First-principles data

Q: What does r2SCAN+U give for Ba4Ti6Si4O25 (C2/m)?
A: The unit-cell volume (78 atoms) is 1032 Å³.

Q: What does DFT (r2SCAN) give for YCd₂In (P4/mmm, no. 123)?
A: The unit-cell volume is 95.20 Å³ and the number of formula units Z is 1.

Q: What does hybrid DFT (HSE06) give for WAs (Pnma, no. 62)?
A: The unit-cell volume (Z = 4) is 128.5 Å³ and the volume per atom is 16.06 Å³.

Q: What does hybrid DFT (HSE06) give for Zr₃NbFe₂ (P4/mmm, no. 123)?
A: The unit-cell volume is 104.2 Å³ and the number of formula units Z is 1.